At the PBE level, ordered In0.6Al0.4P (#160) shows a unit-cell volume (hexagonal axes) of 722.0 Å³, a number of atoms in the cell of 30 and a volume per atom of 24.07 Å³.
At the PET-OMat-S (machine-learned potential) level, Rb2Au6SnPb (#160) shows a unit-cell volume (hexagonal axes) of 910.0 Å³ and a number of atoms in the cell of 30.
At the PBEsol level, NaMoGa2F6 (#225) shows a unit-cell volume of 599.1 Å³ and a number of formula units Z of 4.
According to PET-OMat-S (machine-learned potential), Co4Cu3NiP4 (I-42m) has a unit-cell volume (Z = 2) of 273.0 Å³.
At the SevenNet-l3i5 (machine-learned potential) level, Sn7C (#6) shows a unit-cell volume of 242.9 Å³ and a number of atoms in the cell of 8.
At the SevenNet-0 (machine-learned potential) level, TiVO4 (Pmma) shows a unit-cell volume (Z = 2) of 139.5 Å³.
At the PET-MAD-S 1.6 (machine-learned potential) level, Mg3BN3 (#123) shows a unit-cell volume (7 atoms) of 74.88 Å³.
According to PBEsol, Rb2NaP (#194) has a unit-cell volume of 263.7 Å³, a number of atoms in the cell of 8 and a volume per atom of 32.96 Å³.
According to HSE06, Dion–Jacobson layered perovskite RbBiNb2O7 has a unit-cell volume of 334.4 Å³ and a number of atoms in the cell of 22.
At the BEEF-vdW level, P2S (#11) shows a unit-cell volume of 130.5 Å³ and a number of atoms in the cell of 6.
According to r2SCAN, SrMg5Pd2 (#71) has a unit-cell volume of 366.7 Å³ and a number of formula units Z of 2.
According to MS1, CeSn3S8 (#221) has a unit-cell volume (12 atoms) of 272.6 Å³.
According to PBE, V3Pd20B6 (#225) has a unit-cell volume (116 atoms) of 1539 Å³.
According to r2SCAN, BaGeO3 (#63) has a unit-cell volume (Z = 12) of 1097 Å³.
According to PBEsol, Ta2NbC2N (#8) has a unit-cell volume (Z = 4) of 265.7 Å³.
According to HSE06, TaCu3 (#225) has a unit-cell volume of 211.8 Å³ and a number of formula units Z of 4.
At the PBEsol level, NaCl-type MgSe shows a unit-cell volume of 161.7 Å³ and a number of atoms in the cell of 8.
At the r2SCAN level, Zr10MnW (P-1) shows a unit-cell volume (Z = 1) of 257.3 Å³ and a volume per atom of 21.44 Å³.
According to r2SCAN+rVV10, Eu2TeI2 (#166) has a unit-cell volume (hexagonal axes) of 596.9 Å³ and a number of formula units Z of 3.
According to PBEsol, ordered In0.375Al0.625P0.75As0.25 (#160) has a unit-cell volume (hexagonal axes, 48 atoms) of 1096 Å³.
According to r2SCAN, Ti6In2Al2N3 (#166) has a unit-cell volume (hexagonal axes) of 556.1 Å³ and a number of atoms in the cell of 39.
At the PET-OMat-S (machine-learned potential) level, Na2CaPbCl6 (#146) shows a unit-cell volume (hexagonal axes) of 854.6 Å³ and a number of atoms in the cell of 30.
At the LDA level, K2WO4 (Fd-3m) shows a unit-cell volume of 918.4 Å³ and a number of atoms in the cell of 56.
At the r2SCAN level, ZrNbMn2FeSi (Cmc21) shows a unit-cell volume (Z = 4) of 343.2 Å³.
At the r2SCAN level, NaAcO2 (#141) shows a unit-cell volume (Z = 4) of 292.3 Å³.
At the LDA level, LT-TiPtGe shows a unit-cell volume of 204.3 Å³, a number of atoms in the cell of 12 and a volume per atom of 17.02 Å³.
At the vdW-DF3-opt2 level, ε-TiO shows a unit-cell volume (Z = 3) of 61.57 Å³.
At the r2SCAN level, MnNiRh2 (P4/mmm) shows a unit-cell volume of 51.60 Å³, a number of atoms in the cell of 4 and a volume per atom of 12.90 Å³.
According to PET-OMat-S (machine-learned potential), Cs2AuInH6 (Cm) has a unit-cell volume (Z = 2) of 470.9 Å³ and a volume per atom of 23.55 Å³.
At the PBE level, Ac2Ru (I4/mcm) shows a unit-cell volume (12 atoms) of 378.1 Å³ and a volume per atom of 31.51 Å³.
According to PBE+D3(BJ), Ti2Se3Te (P3m1) has a unit-cell volume of 133.2 Å³ and a number of formula units Z of 1.
At the vdW-DF-cx level, Na2V3S6Te (#189) shows a unit-cell volume (12 atoms) of 224.9 Å³.